First-principles data

DFT-PBEsol predicts that CuInO (No. 67) has a unit-cell volume of 201.4 Å³ and a number of atoms in the cell of 12.